Calculated properties

SevenNet-l3i5 (machine-learned potential) run on Al4TaTi (Amm2, No. 38) finished: unit cell volume (12 atoms) = 192.6 Å³, volume per atom = 16.05 Å³
MACE-MPA-0 (machine-learned potential) run on Mo2RhCo (P4/mmm) finished: unit cell volume (4 atoms) = 56.00 Å³, volume per atom = 14.00 Å³
PBEsol run on AsGaIn3N3 (P3m1, No. 156) finished: unit cell volume = 135.8 Å³, number of atoms in the cell = 8
PET-MAD-S 1.6 (machine-learned potential) run on BClN2Zr (I-4m2, No. 119) finished: unit cell volume (Z = 2) = 138.4 Å³
r2SCAN+U run on CdFeO8S2 (C2/m, No. 12) finished: unit cell volume = 296.6 Å³, number of formula units Z = 2
HSE12 run on Cd3HgSe2Te2 (P3m1) finished: unit cell volume (8 atoms) = 255.8 Å³
WC run on chalcopyrite MgSiAs2 (I-42d) finished: unit cell volume = 378.5 Å³, number of atoms in the cell = 16, volume per atom = 23.66 Å³
PET-OMat (a learned potential that was trained on PBE), at its own relaxed structure and not DFT's run on C40 NbSi2 finished: unit cell volume (9 atoms) = 133.2 Å³